Calculated properties

Formula; Symmetry; Method; Remark; Magnetic moment [μB/formula unit]
Cu5Ba10O17; No. 2; r²SCAN; -; 0.00
Sn2Ag3Si3P6; No. 217; HSEsol; -; 0.00
YMgCBr; P-3m1; HSE06+D3; -; 0.00
Ga2Y; No. 191; r²SCAN; -; 0.00
PtMgLa2Ge2; No. 156; GGA-PBE; -; 0.00
Rh2Mg5; No. 194; GGA-PBEsol; -; 0.00
ScBaF5; No. 15; r²SCAN; -; 0.00
CaGe2O5; Pbam; r2SCANh; -; 0.00
LaCO; C2/m; r2SCAN+rVV10; -; 0.00
CoPd5; P-62m; r²SCAN; -; 4.0
CsRbCu4F12; Pmn21; r2SCAN+rVV10; -; 0.00
Mn4Sb3As; No. 187; vdW-DF-cx; -; 12.36
LiScC2N4; No. 12; HSE; -; 0.00
Au4Mn; No. 87; r²SCAN; -; 4.36
BiCsF6; No. 148; r²SCAN; -; 0.00
half-Heusler SnNiTi; -; r²SCAN; -; 0.00
NiPdFe; No. 40; r²SCAN; another spin order may be lower; 4.04
Pb3Sn; P-4m2; r²SCAN; -; 0.00
TaFeBa2O6; No. 123; DFT-LDA; not the ground state; 3.86
Au5AgSe3; No. 164; r2SCAN+rVV10; -; 0.00
RbYbS2O8; No. 13; r²SCAN; -; 1.00
Pd2LiRb3O4; No. 10; r²SCAN; -; 0.00
AmCuF6; No. 225; r²SCAN; -; 4.0
TlAsSe3; No. 4; HSE06+D3; -; 0.00